DFT results

Crystal, Symmetry, Method, Absolute deviation of the functional's formation energy E_f from the RPA value [eV/atom]
Mg3InN (magnesium indium nitride), #221, derived from r2SCAN and from the RPA on formation and cohesion (on r2SCAN's orbitals), 0.038